With BEEF-vdW, we obtain for B19 TiPd (+2.4% (100) biaxial strain) (remark: without LO-TO splitting) a highest optical phonon frequency at Γ of 226 1/cm.